Task: estimate the r²SCAN+rVV10 result for CuRhSnS4 (Imma, orthorhombic).
Answer: cell volume 516.6 Å³ and number of atoms in the cell 28

Task: estimate the r²SCAN+U+rVV10 result for RbNaMn2O4 (P21, monoclinic).
Answer: cell volume (16 atoms) 209.9 Å³

Q: What does r²SCAN+D3(BJ) give for WMo2SnSe8 (P3m1, trigonal)?
A: The cell volume (Z = 1) is 261.0 Å³.

Q: What does revTPSS give for ordered In0.5Ga0.5N (P3m1, trigonal)?
A: The cell volume (4 atoms) is 54.60 Å³.

Q: What does PBE give for HgZn5S5Te (P3m1)?
A: The cell volume (Z = 1) is 270.4 Å³.

Task: estimate the SevenNet-l3i5 (machine-learned potential) result for PrPd2Si2 (I4/mmm, tetragonal) (remark: not the ground state).
Answer: cell volume 181.5 Å³ and number of atoms in the cell 10

Q: What does PBEsol give for Sc3Rh2PdGa3 (P-62m, hexagonal)?
A: The cell volume is 148.2 Å³, the number of atoms in the cell is 9 and the volume per atom is 16.47 Å³.

Q: What does r²SCAN+rVV10 give for Ba2IrGe (R3m, rhombohedral)?
A: The cell volume (hexagonal axes, Z = 3) is 437.8 Å³.

Task: estimate the r²SCAN+rVV10 result for YB3O6 (C2).
Answer: cell volume (Z = 2) 222.2 Å³

Q: What does HSE06 give for Ta3Nb3Pt2 (Pmm2, orthorhombic)?
A: The cell volume is 137.2 Å³, the number of formula units Z is 1 and the volume per atom is 17.15 Å³.

Task: estimate the r2SCAN result for Ba2Mg2As2O (I4/mmm, tetragonal).
Answer: cell volume (14 atoms) 330.9 Å³

Q: What does HSE06 give for MoAl5 (P6322, hexagonal)?
A: The cell volume (Z = 2) is 181.9 Å³ and the volume per atom is 15.15 Å³.